First-principles data

compound  space group  method  result
Ba2O6ReTi  R-3m  r²SCAN  unit-cell volume (hexagonal axes, Z = 6) 824.4 Å³
HoPt3  Pm-3m  HSEsol  conventional cell volume (4 atoms) 65.48 Å³
Mo  Im-3m  SCAN  unit cell volume (2 atoms) 31.06 Å³
O4Pb3  C2/m  r2SCAN+rVV10  volume of the unit cell (14 atoms) 237.0 Å³
S4SeZn5  Imm2  r²SCAN  unit cell volume 403.3 Å³; number of formula units Z 2; volume per atom 20.16 Å³
Ge3NiY  Cmmm  r²SCAN  conventional cell volume (20 atoms) 357.2 Å³
AgGaTi  P63/mmc  SevenNet-0 (machine-learned potential)  unit cell volume 101.4 Å³; number of formula units Z 2
CuI3  R-3m  r2SCAN+D4  cell volume (hexagonal axes) 914.4 Å³; number of formula units Z 6
BaSb2  C2/m  PBEsol  unit cell volume 211.5 Å³; number of atoms in the cell 6
PtSi2Zn  P-3m1  SevenNet-l3i5 (machine-learned potential)  conventional cell volume (4 atoms) 70.52 Å³; volume per atom 17.63 Å³
Na2PbF6  P-31m  r²SCAN  volume of the unit cell 127.8 Å³; number of formula units Z 1; volume per atom 14.20 Å³
AgAlS4Zn2  I-42m  HSE06  unit cell volume 329.7 Å³; number of formula units Z 2
MgPd2Sn2  P-3m1  r²SCAN  unit cell volume 98.50 Å³; number of atoms in the cell 5
Ba3(PO4)2  R-3m  r²SCAN  conventional cell volume (hexagonal axes, Z = 3) 574.9 Å³
Cl2Cs2K2O  I4/mmm  r²SCAN  cell volume 465.9 Å³; number of atoms in the cell 14; volume per atom 33.28 Å³
CuZnCl3  Cmc21  HSE06+D3(BJ)  cell volume V (20 atoms) 427.1 Å³
Ag3Sn  Fm-3m  WC  volume of the conventional unit cell (16 atoms) 295.2 Å³
CdO3Ti  Pmc21  PBEsol  unit cell volume (20 atoms) 219.4 Å³
MoS2Se2Ta  P-6m2  PBE+D3(BJ)  cell volume V (6 atoms) 115.6 Å³
AuNiSn2  Pmmn  r²SCAN  unit cell volume 159.8 Å³; number of formula units Z 2; volume per atom 19.98 Å³
AuInSn  F-43m  PET-OMAD-S (machine-learned potential)  unit cell volume (12 atoms) 287.8 Å³; volume per atom 23.99 Å³
CsI3Mg  P63/mmc  PBEsol  cell volume V (10 atoms) 397.6 Å³
Ag2Lu  I4/mmm  vdW-DF2  conventional cell volume 135.6 Å³; number of atoms in the cell 6; volume per atom 22.60 Å³
Mo3RuP2  Pmc21  r²SCAN  unit cell volume (Z = 2) 168.2 Å³